Computed values

With r²SCAN+rVV10 with HSE06 band edges, we obtain for Sn(100) on Y2Si2O7(111) (thortveitite structure) an n-type Schottky barrier height of 2.59 eV.
Calculations on monolayer WS2 on Au(100) with r²SCAN+rVV10 with HSE06 band edges (remark: this method failed a lab check: a barrier's change between two contacts, against spectra) yield an n-type Schottky barrier height of 0.843 eV and a p-type Schottky barrier height of 1.22 eV.
Calculations on Al(111)/Ta<sub>2</sub>O<sub>5</sub>(100) with r²SCAN+rVV10 with HSE06 band edges (remark: this method failed a lab check: a barrier's change between two metals on one substrate) yield an n-type Schottky barrier height of 0.34 eV and a p-type Schottky barrier height of 4.34 eV.
With r²SCAN+rVV10 with HSE06 band edges, we obtain for YPt<sub>3</sub>(100)/Cu<sub>3</sub>TaTe<sub>4</sub>(100) (remark: this method failed a lab check: a barrier's change between two metals on one substrate) an n-type Schottky barrier height of 0.529 eV and a p-type Schottky barrier height of 1.10 eV.
Calculations on CuAl(10-1)/In<sub>4</sub>Sn<sub>3</sub>O<sub>12</sub>(001) with r²SCAN+rVV10 with HSE06 band edges (remark: this method failed a lab check: a barrier's change between two metals on one substrate) yield an n-type Schottky barrier height of -0.958 eV and a p-type Schottky barrier height of 3.74 eV.
Calculations on CrSb(0001)/InSe(0001) [P6<sub>3</sub>/mmc] with r²SCAN+rVV10 with HSE06 band edges (remark: this method failed a lab check: a barrier's change between two metals on one substrate) yield an n-type Schottky barrier height of 0.779 eV and a p-type Schottky barrier height of 0.343 eV.
With r²SCAN+rVV10 with HSE06 band edges, we obtain for C2/m TiO(001) on P42/mnm SnO2(100) (remark: this method failed a lab check: a barrier's change between two metals on one substrate) an n-type Schottky barrier height of -0.67 eV and a p-type Schottky barrier height of 3.52 eV.
With r²SCAN with HSE06 band edges, we obtain for 4H-SiC(0001) contacted by ScIn<sub>3</sub> (remark: this method failed its lab check) an n-type Schottky barrier height of 1.04 eV and a p-type Schottky barrier height of 2.10 eV.